DFT results

## Ca6Pd2Al [#71]
r2SCAN results
worst-axis resistivity scaling figure of merit ρ0 × λ: 55.8 ×10⁻¹⁶ Ω m²
degree of spin polarization of the current: -15 %

## Ni2AlP [#14]
r2SCAN results
worst-axis resistivity scaling figure of merit ρ0 × λ: 20.5 ×10⁻¹⁶ Ω m²

## Mn2CoAl3 [P4/mmm]
r2SCAN results
worst-axis resistivity scaling figure of merit ρ0 × λ: 23.2 ×10⁻¹⁶ Ω m²

## Y3AgZn8 [#160]
r2SCAN results
worst-axis resistivity scaling figure of merit ρ0 × λ: 25.4 ×10⁻¹⁶ Ω m²

## CaMg2In3 [#194]
r2SCAN results
worst-axis resistivity scaling figure of merit ρ0 × λ: 24.5 ×10⁻¹⁶ Ω m²

## NpSi [Cmcm]
r2SCAN results
worst-axis resistivity scaling figure of merit ρ0 × λ: 34.8 ×10⁻¹⁶ Ω m²

## HfTi2Pd2 [#139]
r2SCAN results
worst-axis resistivity scaling figure of merit ρ0 × λ: 25.4 ×10⁻¹⁶ Ω m²
degree of spin polarization of the current: 1 %

## CoRuIr3 [C2/m]
r2SCAN results
worst-axis resistivity scaling figure of merit ρ0 × λ: 11.0 ×10⁻¹⁶ Ω m²
degree of spin polarization of the current: -22 %

## Ti4GaN2 [#63]
r2SCAN results
worst-axis resistivity scaling figure of merit ρ0 × λ: 35.4 ×10⁻¹⁶ Ω m²

## ScTeS [Cmcm]
r2SCAN+rVV10 results
worst-axis resistivity scaling figure of merit ρ0 × λ: 115 ×10⁻¹⁶ Ω m²

## La3RhIn3Pb2 [#189]
r2SCAN results
worst-axis resistivity scaling figure of merit ρ0 × λ: 44.3 ×10⁻¹⁶ Ω m²

## Zr4Zn2In5 [P2/m]
r2SCAN results
worst-axis resistivity scaling figure of merit ρ0 × λ: 73.5 ×10⁻¹⁶ Ω m²

## Ti2V2Co [#139]
r2SCAN results
worst-axis resistivity scaling figure of merit ρ0 × λ: 41.6 ×10⁻¹⁶ Ω m²

## Sc8Zr2In [C2/m]
r2SCAN results
worst-axis resistivity scaling figure of merit ρ0 × λ: 31.4 ×10⁻¹⁶ Ω m²
degree of spin polarization of the current: 9 %

## BaPt4Sn4 [#86]
r2SCAN results
worst-axis resistivity scaling figure of merit ρ0 × λ: 36.0 ×10⁻¹⁶ Ω m²

## Ni5Pt6Al [#12]
r2SCAN results
worst-axis resistivity scaling figure of merit ρ0 × λ: 11.5 ×10⁻¹⁶ Ω m²
degree of spin polarization of the current: 52 %

## CuRuO4 [#14]
r2SCAN+U results
worst-axis resistivity scaling figure of merit ρ0 × λ: 164 ×10⁻¹⁶ Ω m²
degree of spin polarization of the current: -35 %

## Zr3IrAl3 [Cmcm]
r2SCAN results
worst-axis resistivity scaling figure of merit ρ0 × λ: 36.2 ×10⁻¹⁶ Ω m²

## Sr4Cu3Ag [Pmm2]
r2SCAN results
worst-axis resistivity scaling figure of merit ρ0 × λ: 32.0 ×10⁻¹⁶ Ω m²

## Ca6InGa2 [Immm]
r2SCAN results
worst-axis resistivity scaling figure of merit ρ0 × λ: 38.3 ×10⁻¹⁶ Ω m²
degree of spin polarization of the current: -7 %

## Ba10Bi4O3 [#139]
r2SCAN+rVV10 results
worst-axis resistivity scaling figure of merit ρ0 × λ: 194 ×10⁻¹⁶ Ω m²

## GdYRh2Ga [#44]
r2SCAN results
worst-axis resistivity scaling figure of merit ρ0 × λ: 37.1 ×10⁻¹⁶ Ω m²

## ordered Mg3In0.5Ga1.5 [#11]
r2SCAN results
worst-axis resistivity scaling figure of merit ρ0 × λ: 15.1 ×10⁻¹⁶ Ω m²

## Sr2LaMg2In2 [#166]
r2SCAN results
worst-axis resistivity scaling figure of merit ρ0 × λ: 41.2 ×10⁻¹⁶ Ω m²
degree of spin polarization of the current: -19 %

## Mn2FeCuN [#123]
r2SCAN results
worst-axis resistivity scaling figure of merit ρ0 × λ: 19.7 ×10⁻¹⁶ Ω m²
degree of spin polarization of the current: 45 %

## MoNiP2 [#62]
r2SCAN results
worst-axis resistivity scaling figure of merit ρ0 × λ: 40.1 ×10⁻¹⁶ Ω m²

## Y2RhIrGa [#44]
r2SCAN results
worst-axis resistivity scaling figure of merit ρ0 × λ: 34.1 ×10⁻¹⁶ Ω m²

## Cu5Al [P-62m]
r2SCAN results
worst-axis resistivity scaling figure of merit ρ0 × λ: 8.93 ×10⁻¹⁶ Ω m²

## MnNiCu2 [#123]
r2SCAN results
worst-axis resistivity scaling figure of merit ρ0 × λ: 14.0 ×10⁻¹⁶ Ω m²
degree of spin polarization of the current: 60 %

## La2Ir4GaP3 [#115]
r2SCAN results
worst-axis resistivity scaling figure of merit ρ0 × λ: 37.3 ×10⁻¹⁶ Ω m²

## CaScAu4 [#123]
r2SCAN results
worst-axis resistivity scaling figure of merit ρ0 × λ: 15.8 ×10⁻¹⁶ Ω m²

## MgPt6Bi [P4/mmm]
r2SCAN results
worst-axis resistivity scaling figure of merit ρ0 × λ: 20.9 ×10⁻¹⁶ Ω m²